Computed values

Q: What does PBE+D3 give for alpha-CsCl in Pm-3m?
A: The cell volume V (Z = 1) is 70.52 Å³ and the volume per atom is 35.26 Å³.

Q: What does PET-OMat-S (machine-learned potential) give for Au2GeS3 in Cc, #9?
A: The cell volume V (24 atoms) is 603.7 Å³ and the volume per atom is 25.15 Å³.

Task: estimate the HSE06 result for Ag2SiP2 in I-42d.
Answer: cell volume V 377.6 Å³ and number of atoms in the cell 20

Task: estimate the r2SCAN result for RuW3C2N2 in P3m1, #156.
Answer: cell volume V 83.12 Å³ and number of formula units Z 1

Q: What does r2SCAN give for InNbO4 in Cmcm, #63?
A: The cell volume V is 355.6 Å³ and the number of formula units Z is 4.

Task: estimate the MACE-MPA-0 (machine-learned potential) result for Eu2Ti2O5 in P4/mmm, #123.
Answer: cell volume V (Z = 1) 118.5 Å³

Task: estimate the r²SCAN+U result for Ti2VO6 in P21, #4.
Answer: cell volume V (18 atoms) 184.9 Å³

Q: What does RPBE give for A-type Pr2O3 in P-3m1?
A: The cell volume V (5 atoms) is 83.55 Å³ and the volume per atom is 16.71 Å³.

Q: What does r²SCANh give for Ba16Sn7GeO32 in C2/m, #12?
A: The cell volume V is 1804 Å³ and the number of formula units Z is 2.

Task: estimate the r2SCAN result for PdAu3Bi2 in R-3m, #166.
Answer: cell volume V (hexagonal axes, Z = 3) 378.9 Å³

Q: What does PET-OMat-S (machine-learned potential) give for CaAuCd3 in I4mm, #107?
A: The cell volume V is 249.8 Å³, the number of formula units Z is 2 and the volume per atom is 24.98 Å³.

Task: estimate the PET-MAD-S 1.6 (machine-learned potential) result for Cd5SnSe4Te2 in Pmm2.
Answer: cell volume V 309.8 Å³ and number of atoms in the cell 12

Q: What does r2SCAN give for Sc2BeAl3 in P63/mmc, #194?
A: The cell volume V (12 atoms) is 201.0 Å³ and the volume per atom is 16.75 Å³.

Task: estimate the MACE-MPA-0 (machine-learned potential) result for Zn3S2Se in R3m.
Answer: cell volume V (hexagonal axes, Z = 3) 384.6 Å³ and volume per atom 21.37 Å³

Q: What does MACE-MPA-0 (machine-learned potential) give for Pb3SnSe3Te in Amm2, #38?
A: The cell volume V (16 atoms) is 495.5 Å³ and the volume per atom is 30.97 Å³.

Q: What does PBE give for InGaAl2P3As in Ima2?
A: The cell volume V is 729.6 Å³ and the number of formula units Z is 4.

Q: What does MS1 give for RbF2 in I4/mmm, #139?
A: The cell volume V is 119.3 Å³, the number of atoms in the cell is 6 and the volume per atom is 19.88 Å³.

Q: What does SevenNet-l3i5 (machine-learned potential) give for NbMoCSi in R3m, #160?
A: The cell volume V (hexagonal axes, 12 atoms) is 163.3 Å³ and the volume per atom is 13.61 Å³.

Q: What does r2SCAN give for AgCuAl2O4 in P-6m2, #187?
A: The cell volume V is 83.68 Å³ and the number of atoms in the cell is 8.

Q: What does r2SCAN give for Tm3Au3Sb4 in I-43d?
A: The cell volume V (Z = 4) is 943.2 Å³.

Q: What does r²SCAN+rVV10 give for V2OS3 in C2/m, #12?
A: The cell volume V (Z = 4) is 403.0 Å³.

Q: What does PBEsol give for LiCaHSiO4 in P21?
A: The cell volume V (Z = 2) is 170.8 Å³ and the volume per atom is 10.67 Å³.

Q: What does GFN1-xTB (tight binding) give for In4PAs2Sb in Amm2?
A: The cell volume V is 460.7 Å³ and the number of atoms in the cell is 16.

Task: estimate the r²SCAN+rVV10 result for C12H8Cl2CoN4S2 in P-1, #2.
Answer: cell volume V (Z = 2) 720.9 Å³

Q: What does PBEsol give for Co2Pd2GeSi3 in Pm, #6?
A: The cell volume V is 105.7 Å³ and the number of formula units Z is 1.

Task: estimate the r2SCAN result for ZrTiN2 in Fd-3m.
Answer: cell volume V 689.9 Å³, number of formula units Z 16 and volume per atom 10.78 Å³

Q: What does r²SCAN+rVV10 give for Ba3Sr4O7 in R-3m?
A: The cell volume V (hexagonal axes, Z = 3) is 783.3 Å³.

Task: estimate the r2SCAN result for antifluorite Rb2Se in Fm-3m.
Answer: cell volume V (12 atoms) 521.4 Å³ and volume per atom 43.45 Å³

Q: What does PBEsol give for Cu3Sn in P63/mmc?
A: The cell volume V (Z = 2) is 111.3 Å³.

Q: What does r2SCAN give for Y2Mn3CoPb4 in P-4m2, #115 (remark: not the ground state; doubtful: two programs disagree under PBEsol)?
A: The cell volume V is 233.4 Å³, the number of formula units Z is 1 and the volume per atom is 23.34 Å³.

Task: estimate the PBE+D3(BJ) result for ordered Ga0.5Al0.5Sb in P-4m2, #115.
Answer: cell volume V 116.0 Å³, number of atoms in the cell 4 and volume per atom 29.01 Å³

Q: What does r2SCAN give for HfWMo2N4 in P2/m, #10?
A: The cell volume V (Z = 1) is 83.24 Å³ and the volume per atom is 10.41 Å³.